DFT results

With r2SCAN+rVV10, we obtain for AlMgKBr₆ in P-31c a ΔE(VB1–VB2) of 0.00 eV.

With r2SCAN+rVV10, we obtain for Dy₂PmTl₃Se₆ in C2/m a ΔE(VB1–VB2) of 1.02 eV.

Calculations on La₅SrF₁₇ in P1 with r²SCAN yield a ΔE(VB1–VB2) of 0.00 eV.

With r2SCAN+rVV10, we obtain for Cd₃MgTe₄ in P-43m a ΔE(VB1–VB2) of 0.00 eV.

With r2SCAN+rVV10, we obtain for C₂H₇N₄SBr in P-1 a ΔE(VB1–VB2) of 0.08 eV.

Calculations on C₁₄H₁₂Cl₂O₂ in P-1 with r2SCAN+rVV10 yield a ΔE(VB1–VB2) of 0.03 eV.

Calculations on Ti₂K₂Se₅ in C2/c with r2SCAN+rVV10 yield a ΔE(VB1–VB2) of 0.00 eV.

With r2SCAN+rVV10, we obtain for C7H7ClN4 in P21/c a ΔE(VB1–VB2) of 0.00 eV.

Calculations on RbLi₂B₃H₁₂ in P6₂22 with r²SCAN yield a ΔE(VB1–VB2) of 0.00 eV.

Calculations on MgTiO3 in I4/mcm with r²SCAN yield a ΔE(VB1–VB2) of 0.00 eV.

With r²SCAN, we obtain for Rb2Zn(H2P2O7)2·2H2O in P-1 a ΔE(VB1–VB2) of 0.02 eV.

Calculations on Ca3Ce2HfN6 in C2/m with r²SCAN yield a ΔE(VB1–VB2) of 0.08 eV.